Computed values

| formula | space group | method | V/N [A^3/atom] |
|---|---|---|---|
| Ti<sub>6</sub>CoAl<sub>2</sub> | P-62m, hexagonal | r2SCAN | 16.1 |